Computed values

crystal & symmetry & method & result \\
\hline
rhombohedral Na$_{2}$LiAc$_{3}$Sb$_{3}$H$_{3}$ & R32, rhombohedral & r²SCAN & unit cell volume (hexagonal axes, Z = 3) 823.5 Å³ \\
GeTi3O8 & C2 & PET-OMat-S (machine-learned potential) & unit cell volume (Z = 2) 575.0 Å³ \\
rhombohedral K$_{2}$Na$_{2}$Tc$_{2}$O$_{3}$(PO$_{4}$)$_{2}$ & R32, rhombohedral & HSE & unit cell volume (hexagonal axes) 832.8 Å³; number of formula units Z 3; volume per atom 14.61 Å³ \\
rhombohedral ZnTiMoO$_{6}$ & R3, rhombohedral & HSE & unit cell volume (hexagonal axes) 318.9 Å³; number of atoms in the cell 27; volume per atom 11.81 Å³ \\
rhombohedral SnSe$_{2}$ & R$\bar{3}$m, rhombohedral & HSE06+D3 & unit cell volume (hexagonal axes, Z = 3) 244.7 Å³ \\
tetragonal Ti$_{4}$Co$_{5}$Pt & P4/mmm, tetragonal & GGA-PBE & unit cell volume (Z = 1) 130.8 Å³ \\
CaIrAs & P-6m2 & r²SCAN & unit cell volume (Z = 1) 63.56 Å³ \\
Hf3Ni4Ge2Si2 & Immm & HSE & unit cell volume 313.6 Å³; number of formula units Z 2 \\
Ti3SO5 & P31m & SevenNet-0+D3(BJ) (machine-learned potential) & unit cell volume 120.6 Å³; number of atoms in the cell 9 \\
rhombohedral CsN$_{3}$ & R$\bar{3}$m, rhombohedral & r²SCAN & unit cell volume (hexagonal axes, 12 atoms) 254.8 Å³ \\
monoclinic Al$_{4}$Se$_{3}$S$_{2}$ & C2/m, monoclinic & LDA & unit cell volume (18 atoms) 339.7 Å³ \\
monoclinic PbEuF$_{7}$ & P2$_{1}$, monoclinic & r²SCAN & unit cell volume (Z = 2) 292.0 Å³ \\
monoclinic TiSiO$_{4}$ & C2, monoclinic & rigid-ion Morse (force field) & unit cell volume (24 atoms) 437.1 Å³ \\
trigonal Nb$_{3}$CrAl$_{2}$C$_{2}$ & P3m1, trigonal & HSE & unit cell volume (8 atoms) 107.8 Å³; volume per atom 13.47 Å³ \\
tetragonal MoPt$_{3}$Cu$_{2}$ & P4/mmm, tetragonal & GGA-PBEsol & unit cell volume 82.53 Å³; number of formula units Z 1 \\
gamma-Ni$_{2}$SiO$_{4}$ & - & r²SCAN+U & unit cell volume 523.0 Å³; number of atoms in the cell 56 \\
orthorhombic ScY$_{2}$N$_{3}$ & Immm, orthorhombic & PET-OMat-S (machine-learned potential) & unit cell volume (12 atoms) 164.3 Å³ \\
trigonal Te & P3221 & PBEsol+D3(BJ) & unit cell volume (3 atoms) 89.73 Å³ \\
monoclinic Ti$_{2}$Pt$_{3}$ & C2/m, monoclinic & GGA-PBEsol & unit cell volume 150.6 Å³; number of formula units Z 2; volume per atom 15.06 Å³ \\
tetragonal perovskite LiLaTi$_{2}$O$_{6}$ & - & MACE-MPA-0 (machine-learned potential) & unit cell volume 118.6 Å³; number of formula units Z 1 \\
rhombohedral SrCu$_{4}$P$_{2}$ & R$\bar{3}$m, rhombohedral & GGA-PBEsol & unit cell volume (hexagonal axes) 319.4 Å³; number of formula units Z 3 \\
rhombohedral TlY$_{2}$GaS$_{4}$ & R$\bar{3}$m, rhombohedral & r²SCAN & unit cell volume (hexagonal axes) 602.4 Å³; number of atoms in the cell 24; volume per atom 25.10 Å³ \\
rhombohedral Mo$_{2}$N & R$\bar{3}$m, rhombohedral & PET-OMAD-S (machine-learned potential) & unit cell volume (hexagonal axes, Z = 3) 104.7 Å³ \\
tetragonal BiMo$_{2}$O$_{7}$ & P4/nbm, tetragonal & r²SCAN+rVV10 & unit cell volume 308.2 Å³; number of atoms in the cell 20 \\